compound	symmetry	functional	lowest zone-centre optic mode frequency (negative when imaginary) [1/cm]
orthorhombic Ba2In6BiSb	Amm2	DFT (r2SCAN)	18.79
orthorhombic WSiC2	Pmc21	SevenNet-0 (machine-learned potential)	89.05